{"formula": "cubic BaSnO3", "sg": "Pm-3m", "case": "interstitial H", "xc": "DFT-HSE06", "transition level ε(1+/0) measured from the VBM [eV]": 2.51, "transition level ε(1+/0) measured down from the CBM [eV]": 0.00}
{"formula": "Mg7(HAsO4)4(AsO4)2", "sg": "P-1, triclinic", "xc": "DFT-HSE06", "computed VBM–CBM gap [eV]": 5.63}
{"formula": "BiScS3", "sg": "R3m, rhombohedral", "xc": "DFT-r2SCAN", "average volume per atom [Å^3/atom]": 24.5}
{"formula": "Ca3Cu4Si4 (010)", "sg": "Immm, orthorhombic", "case": "outermost layer Ca3Cu4Si4, subsurface Ca3Cu4Si4", "xc": "DFT-r2SCAN", "γ_surf [J/m²]": 1.24}
{"formula": "Li6PdZn2 (21-31)", "sg": "R-3m, rhombohedral", "xc": "DFT-r2SCAN", "γ_surf [J/m²]": 0.69}
{"formula": "Sr2CrF8", "sg": "C2/m, monoclinic", "xc": "r2SCAN+U", "computed smallest direct gap [eV]": 1.02}
{"formula": "GeSi9C2", "sg": "Pmm2", "case": "+1.6% uniaxial strain along [100]", "xc": "rev-vdW-DF2", "computed VBM–CBM gap [eV]": 0.00}
{"formula": "Hf2VB6", "sg": "P6/mmm, hexagonal", "xc": "DFT-r2SCAN", "enthalpy of formation [eV atom⁻¹]": -0.91}